formula	space group	case	method	remark	result
ZrK$_{2}$Ge$_{2}$O$_{7}$	C2/c	-	r2SCAN	-	√⟨u_a²⟩ of Ge at 298 K 0.071 angstrom; rms displacement of Ge along the b axis at 298 K 0.069 angstrom; u$_{rms}$,∥c(Ge, 298 K) 0.075 angstrom; √⟨u_a²⟩ of O at 298 K 0.111 angstrom; rms displacement of O along the b axis at 298 K 0.097 angstrom; u$_{rms}$,∥c(O, 298 K) 0.108 angstrom
Zn$_{2}$HgMgSe$_{4}$ (001)	I$\bar{4}$2m	a half layer of Zn termination above 2 Se, from the bulk band edges	HSE06	-	E$_{vac}$ − E$_{VBM}$ 6.07 eV
LaGe$_{5}$ (001)	Immm	a half layer of LaGe termination above 2 Ge	r2SCAN	-	surface formation energy 0.72 J m-2
SnMn$_{2}$S$_{4}$	Cmmm	absolute temperature 300 K	r2SCAN	-	frequency ω at which the normalized cumulative κ$_{L}$ reaches 50% 49 cm^-1; frequency ω at which the normalized cumulative κ$_{L}$ reaches 90% 168 cm^-1
AsP	C2/m	As vacancy (V$_{\mathrm{As}}$)	HSE06	-	(0/−) CTL above the VBM 0.07 eV; (0/−) CTL below the CBM 0.20 eV
AlZnSbTe	R3m	-	r2SCAN+rVV10	-	u$_{rms}$,∥c(Te, 298 K) 0.099 angstrom; √⟨u_⊥c²⟩ of Te at 298 K 0.105 angstrom
platinum contact on GaAs, Pt(001)/GaAs(001), with tin on the gallium site at the interface	-	incorporated dose: 1.56x10^14 at/cm2	HSE06	a lone dopant may differ; an idealized interface; the same calculation in r2SCAN failed its lab check on Si and Ge	substitutional impurity energy on the gallium site in the bulk region of GaAs, referenced to the principal interface site 1.50 eV; site energy for Ga-site substitution in the third atomic plane of GaAs (referenced to the main interfacial site) 0.43 eV; impurity energy on the Ga sublattice in the first atomic plane of GaAs, referenced to the principal interfacial site 0.00 eV
Ga$_{5}$Pd$_{3}$Ca	Cmcm	-	r2SCAN	-	imaginary part of the dielectric constant due to interband transitions at 3 eV 10; imaginary part of the dielectric constant due to interband transitions at 5 eV 6.1
SnAsN	P2$_{1}$/c	-	r2SCAN+rVV10	-	computed bandgap 0.00 eV
Ge$_{4}$Se$_{9}$	Pca2$_{1}$	-	r2SCAN+rVV10 shifted to the HSE06 gap	-	n$_{∞}$ 2.54; electronic contribution to the dielectric constant 6.46; refractive index n (λ = 589 nm) 2.78; long-wavelength birefringence 0.240; birefringence Δn at 589 nm 0.327; photon energy at which the direct absorption coefficient reaches 1 μm⁻¹ 2.47 eV
Co$_{10}$Ge$_{3}$O$_{16}$	R$\bar{3}$m	absolute temperature 300 K	r2SCAN+U	-	median mean free path (MFP) of heat-conducting phonons 64 nm; median v$_{g}$ (heat carriers) 3.5 km/s; median τ$_{ph}$ (heat carriers) 16 ps
Sc$_{2}$Ag$_{5}$F$_{12}$	C2/m	-	HSE06	-	computed bandgap 1.68 eV